{"formula": "Cu-Au-Sn compound Cu2Au2Sn", "sg": "P4/mbm, #127", "xc": "r²SCAN", "Fermi-level density of states g(EF) in the presence of SOC [per eV per atom]": 0.25}
{"formula": "ordered Hf2Te2.5S0.5", "sg": "C2/m, #12", "xc": "r²SCAN+rVV10", "Fermi-level density of states g(EF) in the presence of SOC [per eV per atom]": 0.29}
{"formula": "Sc5Bi3", "sg": "P63/mcm", "xc": "r²SCAN", "Fermi-level density of states g(EF) in the presence of SOC [per eV per atom]": 0.63}
{"formula": "Ru-Pt-Ga-Al compound RuPtGaAl", "sg": "Pmmm, #47", "xc": "r²SCAN", "Fermi-level density of states g(EF) in the presence of SOC [per eV per atom]": 0.18}
{"formula": "ordered CuGe0.5Si0.5Te2", "sg": "Fmm2, #42", "xc": "r²SCAN+rVV10", "Fermi-level density of states g(EF) in the presence of SOC [per eV per atom]": 0.03}
{"formula": "Sr-Mg-Sn compound Sr2MgSn6", "sg": "P-3m1, #164", "xc": "r²SCAN", "Fermi-level density of states g(EF) in the presence of SOC [per eV per atom]": 0.41}
{"formula": "Ir-Pd compound IrPd5", "sg": "Cmmm, #65", "xc": "r²SCAN", "Fermi-level density of states g(EF) in the presence of SOC [per eV per atom]": 1.48}
{"formula": "Pd-Ag-Au compound Pd2Ag3Au6", "sg": "C2/m, #12", "xc": "r²SCAN", "Fermi-level density of states g(EF) in the presence of SOC [per eV per atom]": 0.31}
{"formula": "BaPtIn2Ge (barium platinum indium germanide)", "sg": "I4mm, #107", "xc": "r²SCAN", "Fermi-level density of states g(EF) in the presence of SOC [per eV per atom]": 0.42}
{"formula": "CrTa2S6", "sg": "C2/m", "xc": "r²SCAN+rVV10", "Fermi-level density of states g(EF) in the presence of SOC [per eV per atom]": 0.26, "cohesive energy with SOC [eV atom⁻¹]": 5.32}
{"formula": "Mg-Ir-Au-Zn compound MgIrAuZn", "sg": "Pmmm, #47", "xc": "r²SCAN", "Fermi-level density of states g(EF) in the presence of SOC [per eV per atom]": 0.25}
{"formula": "Zn-Ga-Sn compound Zn11GaSn", "sg": "C2/m, #12", "xc": "r²SCAN", "Fermi-level density of states g(EF) in the presence of SOC [per eV per atom]": 0.29}
{"formula": "Mo6BaTe3S3", "sg": "P-6, #174", "xc": "r²SCAN+rVV10", "Fermi-level density of states g(EF) in the presence of SOC [per eV per atom]": 0.012}
{"formula": "HfTiMnCo", "sg": "F-43m", "xc": "r²SCAN", "Fermi-level density of states g(EF) in the presence of SOC [per eV per atom]": 0.33, "cohesive energy with SOC [eV atom⁻¹]": 4.84}
{"formula": "Pt3Ag7", "sg": "C2/m", "xc": "r²SCAN", "Fermi-level density of states g(EF) in the presence of SOC [per eV per atom]": 0.34}
{"formula": "Ba4MgIr3O12", "sg": "R-3m", "xc": "r²SCAN", "Fermi-level density of states g(EF) in the presence of SOC [per eV per atom]": 0.54}
{"formula": "Sr2AgAuSb2 (strontium silver gold antimonide)", "sg": "P-6m2, #187", "xc": "r²SCAN+rVV10", "Fermi-level density of states g(EF) in the presence of SOC [per eV per atom]": 0.012}
{"formula": "V-Pt-In compound VPt12In3", "sg": "P4/mmm, #123", "xc": "r²SCAN", "Fermi-level density of states g(EF) in the presence of SOC [per eV per atom]": 0.64}
{"formula": "Hf-Ta-Ga compound Hf2TaGa2", "sg": "P4/mbm, #127", "xc": "r²SCAN", "Fermi-level density of states g(EF) in the presence of SOC [per eV per atom]": 0.65}
{"formula": "Li-Hf-Al compound LiHfAl6", "sg": "P4/mmm, #123", "xc": "r²SCAN", "Fermi-level density of states g(EF) in the presence of SOC [per eV per atom]": 0.33, "cohesive energy with SOC [eV atom⁻¹]": 3.90}
{"formula": "Ti-Ta-Rh-Au compound TiTaRhAu", "sg": "P4mm, #99", "xc": "r²SCAN", "Fermi-level density of states g(EF) in the presence of SOC [per eV per atom]": 0.46}
{"formula": "cubic barium bismuthate", "sg": "Fm-3m, #225", "xc": "r²SCAN", "Fermi-level density of states g(EF) in the presence of SOC [per eV per atom]": 0.04}
{"formula": "Ba3Pd2Sb3 (barium palladium antimonide)", "sg": "Cmcm, #63", "xc": "r²SCAN+rVV10", "Fermi-level density of states g(EF) in the presence of SOC [per eV per atom]": 0.23}
{"formula": "V6PtGe (vanadium platinum germanide)", "sg": "Pm-3, #200", "xc": "r²SCAN", "Fermi-level density of states g(EF) in the presence of SOC [per eV per atom]": 1.08}
{"formula": "Ta-Nb-W compound Ta5NbW6", "sg": "Immm, #71", "xc": "r²SCAN", "Fermi-level density of states g(EF) in the presence of SOC [per eV per atom]": 0.77, "cohesive energy with SOC [eV atom⁻¹]": 7.54}
{"formula": "Zr-Rh-Sn compound Zr3Rh2Sn3", "sg": "P-62m, #189", "xc": "r²SCAN", "Fermi-level density of states g(EF) in the presence of SOC [per eV per atom]": 0.58}
{"formula": "Y-Pd-Au-Al compound Y2PdAuAl4", "sg": "Amm2, #38", "xc": "r²SCAN", "Fermi-level density of states g(EF) in the presence of SOC [per eV per atom]": 0.25}
{"formula": "SrAg5Te4 (strontium silver telluride)", "sg": "Immm, #71", "xc": "r²SCAN+rVV10", "Fermi-level density of states g(EF) in the presence of SOC [per eV per atom]": 0.44}
{"formula": "Y2IrAgC (yttrium iridium silver carbide)", "sg": "P4/mmm, #123", "xc": "r²SCAN", "Fermi-level density of states g(EF) in the presence of SOC [per eV per atom]": 0.30}
{"formula": "Sr-Pt-Zn compound SrPtZn6", "sg": "P4/mmm, #123", "xc": "r²SCAN", "Fermi-level density of states g(EF) in the presence of SOC [per eV per atom]": 0.46}
{"formula": "InAu6O8Cl", "sg": "Fm-3m, #225", "xc": "r²SCAN", "Fermi-level density of states g(EF) in the presence of SOC [per eV per atom]": 0.27}
{"formula": "Mg-Rh-Ir compound Mg4Rh5Ir", "sg": "P4/mmm, #123", "xc": "r²SCAN", "Fermi-level density of states g(EF) in the presence of SOC [per eV per atom]": 0.61, "cohesive energy with SOC [eV atom⁻¹]": 4.26}